Calculated properties

Ag3InGa2Se6 (I-4) (at 300 K) was studied in r2SCAN+rVV10, where its grain-interior phonon thermal conductivity parallel to a at 100 nm grain size equals 0.47 W/(m K), its lattice thermal conductivity along the b axis within a single 100 nm grain equals 0.47 W/(m K) and its lattice contribution to the thermal conductivity along c within one grain of size 100 nm equals 0.40 W/(m K).
Within r2SCAN+U, gadolinium iron oxide (Gd3FeO6) (Cmc21, no. 36) (at 300 kelvin) is found to have a grain-interior phonon thermal conductivity parallel to a at 100 nm grain size of 2.7 W/(m K), a lattice thermal conductivity along the b axis within a single 100 nm grain of 2.4 W/(m K) and a lattice contribution to the thermal conductivity along c within one grain of size 100 nm of 3.7 W/(m K).
Within r2SCAN+U, magnesium nickel oxide (MgNi2O3) (Immm, no. 71) (at 600 kelvin) is found to have a grain-interior phonon thermal conductivity parallel to a at 100 nm grain size of 9.3 W/(m K), a lattice thermal conductivity along the b axis within a single 100 nm grain of 7.8 W/(m K) and a lattice contribution to the thermal conductivity along c within one grain of size 100 nm of 6.8 W/(m K).
gallium chromium fluoride (GaCrF6) (R-3, no. 148) (at 600 kelvin) was studied in r2SCAN+U, where its grain-interior phonon thermal conductivity parallel to a at 100 nm grain size equals 4.5 W/(m K), its lattice thermal conductivity along the b axis within a single 100 nm grain equals 4.5 W/(m K) and its lattice contribution to the thermal conductivity along c within one grain of size 100 nm equals 6.4 W/(m K).